DFT results

Task: estimate the r2SCAN+U result for MoO2Te (P-1).
Answer: formation energy relative to the convex hull 328 meV/atom, DOS at the Fermi level 0.20 per eV per atom, unrenormalised electronic heat capacity coefficient 1.88 mJ/(mol K²), ρ 6.90 g/cm^3 and formation energy E_f calculated with spin–orbit coupling (SOC) -1.213 eV per atom

Q: What does r2SCAN, harmonic, at constant volume give for Zn2CoMn9N12 (P-3m1)?
A: The r²SCAN-calculated harmonic lattice heat capacity Cv at 298 K is 480 J/(mol K).

Q: What does a learned potential, harmonic, on a structure that the potential relaxed and DFT didn't give for Ba8Hf7TiO24 (R-3m)?
A: The upper-to-lower edge frequency ratio of the lowest phonon band gap (machine-learning potential, 1 if no gap) is 1.17, the zero-point energy from a machine-learned potential is 53.9 meV/atom and the vibrational entropy at 298 K by a learned potential is 992 J/(mol K).

Q: What does r²SCAN give for NiCu3 (C2/m)?
A: The formation energy relative to the convex hull is 26 meV/atom, the energy of cohesion is 4.06 eV per atom, the DOS at the Fermi level is 0.49 per eV per atom, the unrenormalised electronic heat capacity coefficient is 4.64 mJ/(mol K²) and the ρ is 9.31 g/cm^3.

Q: What does r²SCAN give for MgGa2Al2 (I4/mmm)?
A: The formation energy relative to the convex hull is 58 meV/atom, the energy of cohesion is 2.95 eV per atom, the DOS at the Fermi level is 0.27 per eV per atom, the unrenormalised electronic heat capacity coefficient is 3.20 mJ/(mol K²) and the ρ is 3.89 g/cm^3.

Task: estimate the r²SCAN result for KErO2 (R-3m).
Answer: vibrational entropy S_vib at T = 50 K 7.6 J/(mol K), vibrational entropy S_vib at T = 100 K 28.0 J/(mol K), vibrational entropy S_vib at T = 200 K 68.8 J/(mol K), vibrational entropy S_vib at T = 298 K 100.8 J/(mol K), vibrational entropy S_vib at T = 600 K 164.8 J/(mol K) and vibrational entropy S_vib at T = 1000 K 214.4 J/(mol K)

Task: estimate the r²SCAN result for MoRh (P4/mmm).
Answer: lowest ω_opt(Γ) (< 0 if imaginary) 148.2 cm⁻¹, coefficient of linear expansion at 300 K averaged over the three principal axes 7.430 ×10⁻⁶ K⁻¹, linear thermal expansion coefficient perpendicular to the c axis at 300 K 6.408 ×10⁻⁶ K⁻¹, linear thermal expansivity along c at 300 K 9.473 ×10⁻⁶ K⁻¹, Grüneisen coefficient at a temperature of 300 K 2.364 and heat capacity Cp at 300 K 48.64 J/(mol K)

Q: What does r²SCAN give for HfNi2Si2 (I4/mmm)?
A: The formation energy relative to the convex hull is 0.0 meV/atom, the energy of cohesion is 5.78 eV per atom, the DOS at the Fermi level is 0.47 per eV per atom, the unrenormalised electronic heat capacity coefficient is 5.50 mJ/(mol K²), the ρ is 8.76 g/cm^3 and the formation energy E_f calculated with spin–orbit coupling (SOC) is -0.771 eV per atom.

Q: What does r²SCAN give for Sc10Ge3Sb3 (P-62m)?
A: The formation energy relative to the convex hull is 30 meV/atom, the energy of cohesion is 4.64 eV per atom, the DOS at the Fermi level is 0.71 per eV per atom, the unrenormalised electronic heat capacity coefficient is 26.6 mJ/(mol K²), the ρ is 4.99 g/cm^3 and the formation energy E_f calculated with spin–orbit coupling (SOC) is -0.922 eV per atom.

Task: estimate the r2SCAN+rVV10 result for UB2O6 (C2/c).
Answer: vibrational entropy S_vib at T = 50 K 15.3 J/(mol K), vibrational entropy S_vib at T = 100 K 46.8 J/(mol K), vibrational entropy S_vib at T = 200 K 108.0 J/(mol K), vibrational entropy S_vib at T = 298 K 157.5 J/(mol K), vibrational entropy S_vib at T = 600 K 271.8 J/(mol K) and vibrational entropy S_vib at T = 1000 K 372.6 J/(mol K)

Q: What does r²SCAN give for Sc6C3S (P21/m)?
A: The formation energy relative to the convex hull is 71 meV/atom, the energy of cohesion is 5.90 eV per atom, the DOS at the Fermi level is 0.33 per eV per atom, the unrenormalised electronic heat capacity coefficient is 7.8 mJ/(mol K²) and the ρ is 3.39 g/cm^3.

Q: What does r²SCAN give for La3Sn4Bi (I4/mcm)?
A: The formation energy relative to the convex hull is 27 meV/atom, the energy of cohesion is 4.24 eV per atom, the DOS at the Fermi level is 0.62 per eV per atom, the unrenormalised electronic heat capacity coefficient is 11.68 mJ/(mol K²), the ρ is 7.49 g/cm^3 and the formation energy E_f calculated with spin–orbit coupling (SOC) is -0.847 eV per atom.

Task: estimate the PBEsol+DMFT result for PdPt7Si4 (I-42m).
Answer: linear specific heat coefficient γ 6.64 mJ/(mol K²)

Task: estimate the r2SCAN+U result for HfMoO4 (C2/m).
Answer: CV at 50 K 15.6 J/(mol K), CV at 100 K 44.4 J/(mol K), CV at 200 K 89.4 J/(mol K), CV at 298 K 114.0 J/(mol K), CV at 600 K 138.6 J/(mol K) and CV at 1000 K 145.2 J/(mol K)

Q: What does PBEsol+DMFT give for Sn2VMo2S10 (P-3m1)?
A: The linear specific heat coefficient γ is 39.93 mJ/(mol K²).

Task: estimate the PBEsol+DMFT result for Cu3Co (R-3m).
Answer: linear specific heat coefficient γ 34.896 mJ/(mol K²)

Task: estimate the r²SCAN result for Rh2PdZn3 (P4/mmm).
Answer: formation energy relative to the convex hull 4 meV/atom, energy of cohesion 3.75 eV per atom, DOS at the Fermi level 0.35 per eV per atom, unrenormalised electronic heat capacity coefficient 4.98 mJ/(mol K²) and ρ 10.44 g/cm^3

Task: estimate the r²SCAN result for InAlN2 (Pmc21).
Answer: vibrational entropy S_vib at T = 50 K 3.6 J/(mol K), vibrational entropy S_vib at T = 100 K 14.8 J/(mol K), vibrational entropy S_vib at T = 200 K 40.0 J/(mol K), vibrational entropy S_vib at T = 298 K 64.0 J/(mol K), vibrational entropy S_vib at T = 600 K 120.4 J/(mol K) and vibrational entropy S_vib at T = 1000 K 168.4 J/(mol K)

Task: estimate the r²SCAN result for CaMg7Zn5 (Imm2).
Answer: formation energy relative to the convex hull 10 meV/atom, energy of cohesion 1.78 eV per atom, DOS at the Fermi level 0.30 per eV per atom, unrenormalised electronic heat capacity coefficient 9.4 mJ/(mol K²) and ρ 3.54 g/cm^3

Task: estimate the r²SCAN result for MnAgAu4Al2 (R-3m).
Answer: formation energy relative to the convex hull 38 meV/atom, energy of cohesion 3.65 eV per atom, DOS at the Fermi level 0.30 per eV per atom, unrenormalised electronic heat capacity coefficient 5.76 mJ/(mol K²), ρ 12.7 g/cm^3 and formation energy E_f calculated with spin–orbit coupling (SOC) -0.297 eV per atom

Q: What does r²SCAN give for SrZn2 (P6/mmm)?
A: The formation energy relative to the convex hull is 0.0 meV/atom, the energy of cohesion is 1.82 eV per atom, the DOS at the Fermi level is 0.70 per eV per atom, the unrenormalised electronic heat capacity coefficient is 4.95 mJ/(mol K²) and the ρ is 4.84 g/cm^3.

Task: estimate the r2SCAN+rVV10 result for Ba2AgAuSb2 (P-6m2).
Answer: formation energy relative to the convex hull 1 meV/atom, energy of cohesion 3.83 eV per atom, DOS at the Fermi level 0.014 per eV per atom, unrenormalised electronic heat capacity coefficient 0.18 mJ/(mol K²), ρ 7.38 g/cm^3 and formation energy E_f calculated with spin–orbit coupling (SOC) -0.993 eV per atom

Q: What does r²SCAN give for Bi4Ti3O12 (Cc)?
A: The CV at 50 K is 84 J/(mol K), the CV at 100 K is 179 J/(mol K), the CV at 200 K is 312 J/(mol K), the CV at 298 K is 380 J/(mol K), the CV at 600 K is 445 J/(mol K) and the CV at 1000 K is 464 J/(mol K).

Q: What does GGA-PBEsol give for Co3AlGa2 (P-3m1)?
A: The coefficient of linear expansion at 300 K averaged over the three principal axes is 10.68 ×10⁻⁶ K⁻¹, the Grüneisen coefficient at a temperature of 300 K is 1.916, the heat capacity Cp at 300 K is 140.04 J/(mol K) and the S(298.15 K) is 159.18 J/(mol K).

Task: estimate the r²SCAN result for La2MnC2 (C2/m).
Answer: formation energy relative to the convex hull 95 meV/atom, energy of cohesion 5.44 eV per atom, DOS at the Fermi level 0.35 per eV per atom, unrenormalised electronic heat capacity coefficient 4.10 mJ/(mol K²) and ρ 6.50 g/cm^3

Q: What does PBEsol+DMFT give for VSCl (C2/m) (-2.4% uniaxial strain along [010], other dimensions held)?
A: The linear specific heat coefficient γ is 10.746 mJ/(mol K²).

Task: estimate the r²SCAN result for FeTi3Te6 (R-3).
Answer: formation energy relative to the convex hull 62 meV/atom, energy of cohesion 3.92 eV per atom, DOS at the Fermi level 0.37 per eV per atom, unrenormalised electronic heat capacity coefficient 8.6 mJ/(mol K²), ρ 6.32 g/cm^3 and formation energy E_f calculated with spin–orbit coupling (SOC) -0.676 eV per atom

Task: estimate the PBEsol+DMFT result for Ta2Nb(10-10) surface (P-3m1) (4.0 Å film).
Answer: linear specific heat coefficient γ 14.445 mJ/(mol K²)

Q: What does r²SCAN give for YSc4Zn5 (P4/mmm)?
A: The formation energy relative to the convex hull is 7 meV/atom, the energy of cohesion is 3.16 eV per atom, the DOS at the Fermi level is 0.79 per eV per atom, the unrenormalised electronic heat capacity coefficient is 18.7 mJ/(mol K²) and the ρ is 5.13 g/cm^3.

Q: What does PBEsol+DMFT give for NbCo6Ti5 (Cmmm)?
A: The linear specific heat coefficient γ is 77.21 mJ/(mol K²).

Q: What does PBEsol+DMFT give for Co2Ni3Al2(0 0 1) surface (C2/m) (11.2 Å film)?
A: The linear specific heat coefficient γ is 125.23 mJ/(mol K²).

Task: estimate the PBEsol+DMFT result for TiSn2S4Te2 (Cm).
Answer: linear specific heat coefficient γ 5.274 mJ/(mol K²)